DFT results

| crystal | symmetry | functional | remark | result |
|---|---|---|---|---|
| scheelite GdCrO4 | - | r²SCAN+U | the magnetic order is undecided | magnetic moment per formula unit 8.00 μB |
| MgNi3H6 | R-3m | r2SCAN meta-GGA | - | net magnetic moment 0.00 μB per formula unit |
| tetragonal Heusler Rh2FeSn | - | B3LYP | - | total magnetic moment per formula unit 4.23 μB |
| Ca3Hf5N8 | R-3m | r2SCAN meta-GGA | - | magnetic moment per formula unit 0.00 μB |
| MnSe | R-3m | PBEsol+U | - | total magnetic moment per formula unit 0.00 μB |
| TaAs | I41md | r²SCAN+rVV10 | - | magnetic moment 0.00 μB/formula unit |
| CaRh6As4 | P-6m2 | r2SCAN meta-GGA | - | magnetic moment per formula unit 0.00 μB |
| ReFe | P4/nmm | r2SCAN meta-GGA | - | net moment 2.75 μB/formula unit |
| HoFe3C2 | P6/mmm | DFT (PBEsol) | another spin order may be lower | total spin moment 5.34 μB per formula unit |
| ErGaS3 | Ama2 | optB86b-vdW | 4f moments left out | net magnetic moment 0.00 μB per formula unit |
| Li4Ca3 | I4/mmm | vdW-DF-cx | - | magnetic moment 0.00 μB/formula unit |
| Ga2TeSe2 | Cc | rev-vdW-DF2 | - | total magnetic moment 0.00 μB per formula unit |
| Al3F11 | P2_1/c | PBE0 | - | net magnetic moment per f.u. 0.00 Bohr magnetons |
| CdAl4As4Se | R3m | r²SCAN+rVV10 | - | magnetic moment per formula unit 0.00 μB |
| AcRhSi3 | I4mm | r2SCAN meta-GGA | - | magnetic moment per formula unit 0.00 μB |
| PdGaS3 | Pnnm | r²SCAN+rVV10 | - | total spin moment per formula unit 0.00 μB |